First-principles data

ordered inverse spinel TiMn₂O₄
functional: r2SCAN+U shifted to the HSE06 gap
refractive index perpendicular to the c axis at 589 nm: 2.25
refractive index along the c axis at 589 nm: 2.23

GaIn₂BiS₆ (P2₁/m)
functional: r2SCAN+rVV10 shifted to the HSE06 gap
RI at 589 nm (13° from the c axis): 2.88
n(589 nm) at 40° from the a axis: 2.92
RI at 589 nm (along b): 2.98

T′-CuEu₂O₄
functional: r2SCAN shifted to the HSE06 gap
refractive index perpendicular to the c axis at 589 nm: 2.60
refractive index along the c axis at 589 nm: 2.14

AuBi₂F₁₂ (P-1)
functional: r2SCAN+rVV10 shifted to the HSE06 gap
RI at 589 nm (12° from the c axis): 1.90
n(589 nm) at 12° from the a axis: 1.99
refractive index at 589 nm nearly normal to the ac plane: 2.19

La₂CaS₄ (I-42d)
functional: r2SCAN shifted to the HSE06 gap
refractive index perpendicular to the c axis at 589 nm: 2.68
refractive index along the c axis at 589 nm: 2.71
experiment: La2CaS4 (I-43d): refractive index = 2.6 (single crystal, long-wavelength electronic limit n_inf, extrapolated)

CuB₂S₄O₁₆ (P-1)
functional: r2SCAN shifted to the HSE06 gap
RI at 589 nm (54° from the c axis): 1.56
real part of the refractive index at 589 nm with the electric field 18° off the b axis: 1.58
RI at 589 nm (38° from the c axis): 1.60

HfPdSe₂ (P2₁/c)
functional: r2SCAN+rVV10 shifted to the HSE06 gap
n(589 nm) at 8° from the a axis: 3.46
refractive index (589 nm, nearly ⊥ ab plane): 3.90
RI at 589 nm (along b): 4.28

TlPmSe₂O₆ (C2/c)
functional: r2SCAN shifted to the HSE06 gap
RI at 589 nm (22° from the c axis): 1.91
n(589 nm) at 41° from the a axis: 2.00
RI at 589 nm (along b): 2.04

BiNdCa₂O₆ (R3)
functional: r2SCAN shifted to the HSE06 gap
refractive index perpendicular to the c axis at 589 nm: 2.08
refractive index along the c axis at 589 nm: 2.03

AmBiSr₂O₆ (P2₁/c)
functional: r2SCAN shifted to the HSE06 gap
RI at 589 nm (along b): 2.61
RI at 589 nm (7° from the c axis): 2.49
n (λ = 589 nm, E nearly ⊥ bc): 3.91

MnAg₂Tl₂O₆ (C2/m)
functional: r2SCAN shifted to the HSE06 gap
RI at 589 nm (19° from the c axis): 2.49
RI at 589 nm (along b): 2.71
n(589 nm) at 17° from the a axis: 2.80

NaCs₃Ge₄ (Cmcm)
functional: r2SCAN shifted to the HSE06 gap
index of refraction along a at a wavelength of 589 nm: 4.28
RI at 589 nm (along b): 3.53
refractive index along the c axis at 589 nm: 3.63